Calculated properties

HgInAlTe₄ in #82 was studied in HSE06, where its theoretical smallest direct gap equals 1.74 eV.
BaPdPb₃ in #107 was studied in r2SCAN, where its formation energy per atom equals -0.56 eV atom⁻¹.
Y₃Si₂I in #164 was studied in LDA (remark: doubtful: it includes the strain energy of another functional's geometry), where its formation energy per atom equals -0.95 eV atom⁻¹.
PtAu₃Bi₂Sn₂ in #156 (pressure: 2 GPa) was studied in PBE, where its theoretical band gap equals 0.00 eV.